Computed values

At the r2SCAN meta-GGA level, Hf2TiFe (Imm2) shows an E above hull of 78 meV per atom, a cohesion energy of 5.55 eV atom⁻¹, a D(EF) of 0.71 per eV per atom, a bare Sommerfeld coefficient of 6.72 mJ/(mol K²), a ρ of 10.8 g/cc and an E_form (SOC) of -0.044 eV atom⁻¹.